DFT results

[r2SCAN] Na2MgF4 (I4/mmm, #139): high-frequency dielectric constant ε∞ (r2SCAN) = 1.82
[r2SCAN] CsTi4Cu2Bi2 (P4/mmm, #123): volumetric mass density = 6.57 g/cm^3, cohesive energy = 3.70 eV atom⁻¹, DOS at the Fermi level = 0.54 per eV per atom
[PBE] PbSnSSe (R3m, #160), (11-20) surface plane, slab thickness = 8.4 Å: surface EA = 3.49 eV
[GW (G0W0@PBE)] ZnSe, +2% strain along the [001] axis, no transverse cell relaxation: theoretical Eg = 2.24 eV [lab value: ZnSe (F-43m): band gap 2.7 eV (p-type)]